1. HgCaBa₂O₄ (#123): DFT-r2SCAN conventional cell volume (8 atoms) 169.8 Å³
2. NbAg₃S₂Te₂ (#5): DFT-HSE06 unit cell volume (Z = 2) 446.6 Å³
3. RbAlPCl7 (R3): DFT-PBE cell volume (hexagonal axes) 1178 Å³, number of formula units Z 3
4. MoAuLiSe₄ (#82): DFT (LDA) volume of the conventional unit cell 341.8 Å³, number of atoms in the cell 14
5. CaNi2AlO6 (Ama2): r2SCAN+rVV10 volume of the unit cell 447.2 Å³, number of formula units Z 4
6. NbTaP₂ (#25): DFT-PBEsol unit cell volume 124.2 Å³, number of atoms in the cell 8
7. TlBa2TaNb2O10 (Cmcm): DFT-r2SCAN cell volume V 986.2 Å³, number of formula units Z 4
8. spinel magnesium scandium sulfide: DFT-r2SCAN unit cell volume 1212 Å³, number of atoms in the cell 56
9. AgRbF₃ (#140): SevenNet-0 (machine-learned potential) (remark: doubtful) cell volume (20 atoms) 347.9 Å³
10. Zn₃Ni₂Pd₂ (#166): DFT-PBEsol conventional cell volume (hexagonal axes) 265.7 Å³, number of atoms in the cell 21
11. rock-salt indium nitride: DFT-PBEsol unit cell volume (8 atoms) 100.5 Å³
12. Y3NiIr2Al3 (P-62m): DFT-r2SCAN unit-cell volume (Z = 1) 167.3 Å³, volume per atom 18.59 Å³
13. Zn₄MgO₅ (#36): DFT-r2SCAN volume of the unit cell 473.2 Å³, number of formula units Z 4
14. strontium carbonate (#11): DFT-r2SCAN volume of the conventional unit cell 133.6 Å³, number of formula units Z 2
15. Sn7Ge6Pb3 (Pm): SevenNet-l3i5 (machine-learned potential) unit cell volume 521.2 Å³, number of formula units Z 1
16. yttrium borohydride (#226): r2SCANh unit-cell volume (128 atoms) 1326 Å³, volume per atom 10.36 Å³